First-principles data

[r2SCAN meta-GGA] Nb3Ru (space group Fm-3m): unit cell volume (Z = 4) = 266.0 Å³
[DFT (PBEsol)] InNaTe₂ (space group No. 140): unit cell volume (16 atoms) = 481.2 Å³, volume per atom = 30.07 Å³
[DFT (PBEsol)] PbS₂ (space group No. 60): cell volume = 309.3 Å³, number of atoms in the cell = 12
[DFT (PBEsol)] ZrCaK₂S₄ (space group No. 10): volume of the unit cell = 192.2 Å³, number of formula units Z = 1
[r²SCAN+U] PuCsHBr₆ (space group No. 1): cell volume = 349.2 Å³, number of formula units Z = 1
[r²SCAN+D3(BJ)] Eu2GaAl (space group R3m) (remark: doubtful: it relaxed to a cell whose proportions differ from the given one's by over 8%): cell volume V (hexagonal axes) = 350.7 Å³, number of formula units Z = 3
[r²SCANh] ordered Bi₄Sn₀.₅Ge₂.₅O₁₂ (space group No. 82): cell volume = 1192 Å³, number of atoms in the cell = 76
[DFT (PBE)] Sr2InSbO6 (space group P21/c): unit cell volume = 277.4 Å³, number of formula units Z = 2